Simulation summary

r2SCAN with spin–orbit coupling gives p-type transport in BaCdP2O7 [P-1] (remark: The holes are so heavy that they may hop rather than move in bands, which the calculation assumes) a maximum PF/τ at room temperature of 7.0 ×10¹⁰ W/(m K² s), a maximum PF/τ at 600 K of 8.4 ×10¹⁰ W/(m K² s) and a maximum PF/τ at 900 K of 8.9 ×10¹⁰ W/(m K² s).

DFT (PBEsol) gives NiCuGa2 [I-4m2] a bulk modulus B of 145 GPa.

MACE-MPA-0 (machine-learned potential) predicts that HfW2ZrSi4 [Pm] (remark: without LO-TO splitting) has an ω_max(Γ) of 374 1/cm.

r2SCAN+rVV10 with HSE06 band edges predicts that substitutional Pm on the Hg site in MgHg2CdTe4 [I-42m] (remark: 4f levels left out) has a trap level E_t − E_v (+/0) of 1.11 eV and a trap depth E_c − E_t (+/0) of 0.01 eV.

HSE06 with r2SCAN's spin-orbit shift gives a bilayer with BiClTe on top of MoTe2 a calculated E_g(MoTe2) of 1.37 eV and a calculated E_g(BiClTe) of 1.54 eV.

r2SCAN meta-GGA gives PuAs [Pm-3m] a DOS at the Fermi level of 0.76 per eV per atom.

DFT-LDA predicts that SrPb3S4 [Pm-3m] has an E_f of -1.1 eV atom⁻¹.

HSE12s predicts that Al5N2P2Sb [R3m] (remark: doubtful) has a density of states N(E) averaged over approximately E_F ± 0.2 eV of 0.165 states/eV per atom.

MVS gives HfV2C2 [R-3m] a density of states N(E) averaged over approximately E_F ± 0.2 eV of 0.389 states/eV per atom.

rVV10 predicts that As2S2Se [R-3m] has a wavenumber of the lowest-lying optical phonon at the Brillouin zone centre (negative if imaginary) of -79.79 1/cm.

r2SCAN meta-GGA gives a VSi2/Si(100) stack, with Zn segregation an interfacial energy γ of 1.69 J/m2.

r2SCAN+rVV10 predicts that As2S3 [R-3m] has an effective mass of electrons of 0.29 mₑ.

r2SCAN meta-GGA predicts that Ti8C5 [R-3m] has a Ti–C nearest-neighbor distance of 2.07 Å.

LDA+U gives Pb3Zn2Se2Te3 [R3m] (remark: doubtful: the gap is so narrow that the bands may be inverted) a hole effective mass m_h* harmonically averaged over directions of 0.334 mₑ.

r2SCAN meta-GGA predicts that GdLuHg2 [P4/mmm] has a magnitude of the Gd spin magnetic moment with spin-orbit coupling of 7.33 μB.

DFT (PBEsol) gives SrAuAs [P-6m2] a density of states N(E) averaged over approximately E_F ± 0.4 eV of 0.235 states/eV per atom.